SnCdCu$_{2}$S$_{2}$Se$_{2}$ (space group Amm2)
functional: DFT-PBEsol
unit cell volume: 715.6 Å³
number of formula units Z: 4
volume per atom: 22.36 Å³

Cu$_{3}$AgNi (space group R3m)
functional: DFT-PBEsol
unit cell volume (hexagonal axes): 184.5 Å³
number of atoms in the cell: 15
volume per atom: 12.30 Å³

Hf$_{3}$SrO$_{6}$F$_{2}$ (space group P2/c)
functional: r2SCAN+rVV10
unit cell volume: 340.6 Å³
number of atoms in the cell: 24
volume per atom: 14.19 Å³

HgSiSb$_{2}$ (space group R3m)
functional: DFT-PBE
unit cell volume (hexagonal axes, 12 atoms): 386.9 Å³
volume per atom: 32.24 Å³

Pb2ZrTiO6 (space group I4mm)
functional: DFT-PBE
unit cell volume (20 atoms): 281.5 Å³

Al$_{2}$CuTi$_{6}$ (space group P$\bar{6}$2m)
functional: DFT-r2SCAN
unit cell volume (Z = 1): 147.0 Å³

La$_{3}$PSeS (space group C2)
functional: DFT-r2SCAN
unit cell volume: 327.6 Å³
number of formula units Z: 2

PdIr (space group R-3m)
functional: DFT-PBE
unit cell volume (hexagonal axes, Z = 6): 177.4 Å³
volume per atom: 14.78 Å³

KNdS$_{2}$O$_{8}$ (space group P$\bar{1}$)
functional: r2SCAN+rVV10
unit cell volume (Z = 2): 309.1 Å³

MgCdZnTe3 (space group P3m1)
functional: SevenNet-l3i5 (machine-learned potential)
unit cell volume: 200.7 Å³
number of formula units Z: 1

Mg4HfAg5 (space group P4/mmm)
functional: DFT-PBEsol
unit cell volume: 178.7 Å³
number of formula units Z: 1

CuNiSr$_{2}$ (space group R3m)
functional: DFT-r2SCAN
unit cell volume (hexagonal axes, Z = 3): 359.3 Å³

Al$_{5}$Ta (space group P$\bar{3}$m1)
functional: DFT-PBEsol
unit cell volume (Z = 2): 198.6 Å³

SnFeAg$_{2}$S$_{4}$ (space group Pmn2$_{1}$)
functional: PET-OMat-S (machine-learned potential)
remark: not the ground state
unit cell volume: 370.6 Å³
number of formula units Z: 2

SnRuLa$_{3}$ (space group Pm$\bar{3}$m)
functional: DFT-PBEsol
unit cell volume (5 atoms): 154.4 Å³

Pt2P2HS2Cl (space group Pc)
functional: DFT-r2SCAN
unit cell volume (Z = 2): 326.2 Å³

Al$_{3}$NiCuIrY$_{3}$ (space group P$\bar{6}$2m)
functional: PET-OMat-S (machine-learned potential)
unit cell volume (Z = 2): 343.6 Å³

In2PSb (space group R3m)
functional: PET-OMAD-S (machine-learned potential)
unit cell volume (hexagonal axes): 357.1 Å³
number of atoms in the cell: 12

AlTa$_{3}$N (space group Cmcm)
functional: DFT-r2SCAN
unit cell volume: 288.4 Å³
number of formula units Z: 4

AlCuIrHf (space group F$\bar{4}$3m)
functional: DFT-PBEsol
unit cell volume (Z = 4): 241.7 Å³

VScO$_{4}$ (space group P2/c)
functional: DFT-r2SCAN
unit cell volume: 122.4 Å³
number of atoms in the cell: 12
volume per atom: 10.20 Å³

IrLaGe$_{3}$ (space group I4mm)
functional: r2SCAN+rVV10
unit cell volume (Z = 2): 197.8 Å³

Mg3As2 (space group Ia-3)
functional: DFT-r2SCAN
unit cell volume (Z = 16): 1890 Å³

Ca3Pt2As3 (space group Cmcm)
functional: DFT-r2SCAN
unit cell volume: 700.5 Å³
number of formula units Z: 4